DFT results

Mg2Zr [Cmcm] was studied in r2SCAN, where its principal EFG component V_zz at the Zr site equals -1.67 ×10²¹ V/m², its Zr-site field-gradient asymmetry parameter equals 0.32, its magnitude of C_Q(Zr) equals 7.10 MHz and its highest pure quadrupole resonance frequency of zirconium equals 2.09 MHz. Within r2SCAN, YAlGeO5 [C2/c] is found to have a principal EFG component V_zz at the Y site of 16.9 ×10²¹ V/m², an Y-site field-gradient asymmetry parameter of 0.45, a principal EFG component V_zz at the Al site of -4.21 ×10²¹ V/m², an Al-site field-gradient asymmetry parameter of 0.15, a magnitude of C_Q(Al) of 14.9 MHz and a highest pure quadrupole resonance frequency of aluminum of 4.46 MHz. Y(OH)2Br [P21/m] was studied in r2SCAN+rVV10, where its principal EFG component V_zz at the Y site equals 7.76 ×10²¹ V/m², its Y-site field-gradient asymmetry parameter equals 0.14, its principal EFG component V_zz at the Br site equals -10.1 ×10²¹ V/m², its Br-site field-gradient asymmetry parameter equals 0.93, its magnitude of C_Q(Br) equals 75.3 MHz and its highest pure quadrupole resonance frequency of bromine equals 42.8 MHz. Within r2SCAN, La3Ni2Ga7 [R-3m] is found to have a principal EFG component V_zz at the Ni site of 1.49 ×10²¹ V/m², a Ni-site field-gradient asymmetry parameter of 0.00, a magnitude of C_Q(Ni) of 5.83 MHz and a highest pure quadrupole resonance frequency of nickel of 2.92 MHz. Within r2SCAN, nickeline (NiAs) [P63/mmc] is found to have a principal EFG component V_zz at the Ni site of -2.07 ×10²¹ V/m², a Ni-site field-gradient asymmetry parameter of 0.00, a magnitude of C_Q(Ni) of 8.12 MHz, a highest pure quadrupole resonance frequency of nickel of 4.06 MHz, a principal EFG component V_zz at the As site of 4.49 ×10²¹ V/m² and an As-site field-gradient asymmetry parameter of 0.00. Sc2MgPt4Al [P4/mmm] was studied in r2SCAN, where its principal EFG component V_zz at the Mg site equals 0.71 ×10²¹ V/m², its Mg-site field-gradient asymmetry parameter equals 0.00, its magnitude of C_Q(Mg) equals 3.40 MHz, its highest pure quadrupole resonance frequency of magnesium equals 1.02 MHz, its principal EFG component V_zz at the Al site equals -0.18 ×10²¹ V/m² and its Al-site field-gradient asymmetry parameter equals 0.00. Rh2AuAl8 [C2/m] was studied in r2SCAN, where its principal EFG component V_zz at the Rh site equals -1.41 ×10²¹ V/m² and its Rh-site field-gradient asymmetry parameter equals 0.87. Within r2SCAN, LuAP (LuAlO3) [P63/mmc] is found to have a principal EFG component V_zz at the Lu site of 20.5 ×10²¹ V/m², a Lu-site field-gradient asymmetry parameter of 0.00, a magnitude of C_Q(Lu) of 1726 MHz, a highest pure quadrupole resonance frequency of lutetium of 370 MHz, a principal EFG component V_zz at the Al site of -3.91 ×10²¹ V/m² and an Al-site field-gradient asymmetry parameter of 0.00. Nb2AuAl [P4/mmm] was studied in r2SCAN, where its principal EFG component V_zz at the Nb site equals -1.22 ×10²¹ V/m², its magnitude of C_Q(Nb) equals 9.45 MHz, its highest pure quadrupole resonance frequency of niobium equals 1.54 MHz, its principal EFG component V_zz at the Al site equals -2.70 ×10²¹ V/m² and its Al-site field-gradient asymmetry parameter equals 0.00. BaMg2Ga [Cmcm] was studied in r2SCAN, where its principal EFG component V_zz at the Ba site equals 11.6 ×10²¹ V/m², its Ba-site field-gradient asymmetry parameter equals 0.58, its magnitude of C_Q(Ba) equals 66.1 MHz, its highest pure quadrupole resonance frequency of barium equals 34.9 MHz, its principal EFG component V_zz at the Mg site equals 1.05 ×10²¹ V/m² and its Mg-site field-gradient asymmetry parameter equals 0.04. Mn2Co2RhPtAl2 [P-4m2] was studied in r2SCAN, where its principal EFG component V_zz at the Mn site equals 0.05 ×10²¹ V/m² and its Rh-site field-gradient asymmetry parameter equals 0.00. Pd3CrSe4 [P-43m] was studied in r2SCAN, where its principal EFG component V_zz at the Cr site equals 0.00 ×10²¹ V/m², its principal EFG component V_zz at the Se site equals -10.1 ×10²¹ V/m² and its Se-site field-gradient asymmetry parameter equals 0.00. NiAs-type cobalt arsenide was studied in r2SCAN, where its principal EFG component V_zz at the Co site equals -0.09 ×10²¹ V/m², its Co-site field-gradient asymmetry parameter equals 0.09, its magnitude of C_Q(Co) equals 0.921 MHz, its highest pure quadrupole resonance frequency of cobalt equals 0.197 MHz, its principal EFG component V_zz at the As site equals 6.24 ×10²¹ V/m² and its As-site field-gradient asymmetry parameter equals 0.01. Within r2SCAN, LaBi2O4At [P4/mmm] is found to have a principal EFG component V_zz at the La site of -9.74 ×10²¹ V/m², a La-site field-gradient asymmetry parameter of 0.00, a magnitude of C_Q(La) of 48.5 MHz, a highest pure quadrupole resonance frequency of lanthanum of 10.4 MHz, a principal EFG component V_zz at the Bi site of -16.0 ×10²¹ V/m² and a Bi-site field-gradient asymmetry parameter of 0.00. Within r2SCAN, Hf2NiAs [P21/m] is found to have a principal EFG component V_zz at the Ni site of -4.78 ×10²¹ V/m², a Ni-site field-gradient asymmetry parameter of 0.20, a magnitude of C_Q(Ni) of 18.7 MHz, a highest pure quadrupole resonance frequency of nickel of 9.43 MHz, a principal EFG component V_zz at the As site of 2.06 ×10²¹ V/m² and an As-site field-gradient asymmetry parameter of 0.08. Within r2SCAN, Sr3MgGe2O8 [P-3m1] is found to have a principal EFG component V_zz at the Mg site of -0.55 ×10²¹ V/m², a Mg-site field-gradient asymmetry parameter of 0.00, a magnitude of C_Q(Mg) of 2.63 MHz, a highest pure quadrupole resonance frequency of magnesium of 0.788 MHz, a principal EFG component V_zz at the Ge site of -7.34 ×10²¹ V/m² and a Ge-site field-gradient asymmetry parameter of 0.00. Within r2SCAN+rVV10, Rb2LiAlSb2 [Ibam] is found to have a principal EFG component V_zz at the Rb site of -1.40 ×10²¹ V/m², a Rb-site field-gradient asymmetry parameter of 0.12, a magnitude of C_Q(Rb) of 4.51 MHz, a highest pure quadrupole resonance frequency of rubidium of 2.26 MHz, a principal EFG component V_zz at the Li site of 0.085 ×10²¹ V/m² and a Li-site field-gradient asymmetry parameter of 0.49. Within r2SCAN+rVV10, Cs2AgAlCl6 [P-3m1] is found to have a principal EFG component V_zz at the Al site of 0.171 ×10²¹ V/m², an Al-site field-gradient asymmetry parameter of 0.00, a magnitude of C_Q(Al) of 0.606 MHz, a highest pure quadrupole resonance frequency of aluminum of 0.182 MHz, a principal EFG component V_zz at the Cl site of 8.76 ×10²¹ V/m² and a Cl-site field-gradient asymmetry parameter of 0.65. Ru6GaAl5 [Immm] was studied in r2SCAN, where its principal EFG component V_zz at the Ga site equals 0.19 ×10²¹ V/m², its Ga-site field-gradient asymmetry parameter equals 0.33, its magnitude of C_Q(Ga) equals 0.806 MHz and its highest pure quadrupole resonance frequency of gallium equals 0.410 MHz. Within r2SCAN+rVV10, C2H10N2O6P2Zn2 [P21/c] is found to have a principal EFG component V_zz at the N site of -5.21 ×10²¹ V/m², a N-site field-gradient asymmetry parameter of 0.62, a magnitude of C_Q(N) of 2.57 MHz, a highest pure quadrupole resonance frequency of nitrogen of 2.33 MHz, a principal EFG component V_zz at the Zn site of -2.58 ×10²¹ V/m² and a Zn-site field-gradient asymmetry parameter of 0.24. Within r2SCAN, La9Al3N2 [P-3m1] is found to have a principal EFG component V_zz at the N site of 0.00 ×10²¹ V/m². Ba6Ga5O [R-3c] was studied in r2SCAN, where its principal EFG component V_zz at the Ba site equals -6.04 ×10²¹ V/m², its Ba-site field-gradient asymmetry parameter equals 0.46, its magnitude of C_Q(Ba) equals 34.5 MHz, its highest pure quadrupole resonance frequency of barium equals 17.8 MHz, its principal EFG component V_zz at the O site equals 0.63 ×10²¹ V/m² and its O-site field-gradient asymmetry parameter equals 0.00. FrIBr2 [R-3m] was studied in r2SCAN+rVV10, where its principal EFG component V_zz at the Br site equals 47.3 ×10²¹ V/m², its Br-site field-gradient asymmetry parameter equals 0.00, its magnitude of C_Q(Br) equals 353 MHz and its highest pure quadrupole resonance frequency of bromine equals 177 MHz. Within r2SCAN, Y4Pd [I-42d] is found to have a principal EFG component V_zz at the Pd site of -21.4 ×10²¹ V/m², a Pd-site field-gradient asymmetry parameter of 0.00, a magnitude of C_Q(Pd) of 341 MHz and a highest pure quadrupole resonance frequency of palladium of 102 MHz.